DFT results

Na$_{2}$GeBr$_{2}$Cl$_{2}$ (Cmmm), +1% uniaxial strain along [010] by DFT-PBEsol -> wavenumber of the lowest-lying optical phonon at the Brillouin zone centre (negative if imaginary) 40.26 1/cm, relative permittivity ε$_{r}$ (electronic contribution, averaged over directions) 3.656, n$_{avg}$ (long-wavelength limit, mean over directions) 1.912
NbWMoS$_{6}$ (P3m1), -3% uniaxial strain along [11-20] by PBEsol+DMFT -> largest lasting magnetic moment of any d shell in the paramagnetic regime 0.196 Bohr magnetons, largest unscreened (instantaneous) d-shell local moment 1.688 Bohr magnetons
BaPdTe (P63/mmc), (0001) surface, ending in half a plane of Ba over PdTe by r²SCAN+rVV10 (remark: The ionisation energy lies outside the usual range, so it may be wrong) -> WF 1.74 eV
AgZn$_{2}$AlSe$_{4}$ (I$\bar{4}$2m) by r²SCAN with spin–orbit coupling -> σ/τ at zero doping and T = 900 K 0.00031 ×10¹⁸ per Ω m s
Ba2Pd2Sn (Immm) by DFT-r2SCAN -> mean atomic volume 28.1 Å³/atom
Co$_{5}$Ge (C2/m) by r²SCAN+DMFT at 600 K with a fixed double counting -> magnetic-ion share of the DMFT DOS at the gap edge where that share is smaller (0 if gapless or if a wide band sets the gap) 0.00 %
MgTiPtIr (F$\bar{4}$3m) by PET-OMat-S (machine-learned potential) -> mean atomic volume 15.4 Å³/atom
HfZrTiRuN$_{4}$ (Pm), 2 + 2 superlattice by DFT-PBEsol -> formation energy -1.37 eV per atom
MgO, Al–F complex (Al$_{Mg}$–F$_{O}$) by DFT-HSE06 -> pair binding energy (Fermi energy at the valence band edge, > 0 is attractive) -0.58 eV, pair binding energy (Fermi energy at mid-gap, > 0 is attractive) -0.58 eV, pair binding energy (Fermi energy at the conduction band edge, > 0 is attractive) 0.67 eV, pair binding energy (neutral defects, > 0 is attractive) 0.67 eV
zircon-type HfSiO$_{4}$, P interstitial by r²SCAN with HSE06 band edges (remark: further charges may be stable) -> ZPL position for hole capture by a center of charge -1 3.96 eV, Franck–Condon shift for hole capture at charge -1 1.24 eV, ⟨ħω⟩ (h⁺ capture, initial q = -1) 63 meV, lower bound on the Huang–Rhys factor S for hole capture in charge state -1 19.7, classical energy barrier for hole capture by multiphonon emission at charge -1 1.48 eV, vertical emission energy for radiative hole capture by the -1 state 2.72 eV
KLaTi$_{2}$Bi$_{2}$O$_{2}$ (P4/nmm) by r²SCAN+rVV10 -> compression modulus 46 GPa
ZrNb2ReS8 (P3m1, trigonal), shear strain of +6.75% between the [1-100] and [11-20] directions by DFT (LDA) -> density of states within about 0.4 eV of the Fermi energy 0.555 states/eV per atom
Hf$_{2}$GeC MAX phase by DFT-r2SCAN -> minimum hafnium–carbon bond distance d$_{min}$ 2.28 Å, minimum hafnium–germanium bond distance d$_{min}$ 2.85 Å
MgIrAl5 (P4/mmm) by DFT-r2SCAN -> real part of the dielectric function at 633 nm -7.9, imaginary dielectric function ε$_{2}$(633 nm) 38
LiAlO2 (I41/amd) by DFT-r2SCAN -> minimum aluminum–oxygen bond distance d$_{min}$ 1.88 Å, minimum lithium–oxygen bond distance d$_{min}$ 1.94 Å
Sb$_{16}$Te$_{3}$ (R$\bar{3}$m), (0001) surface plane by r²SCAN+D4 -> surface energy per unit area 0.18 J/m2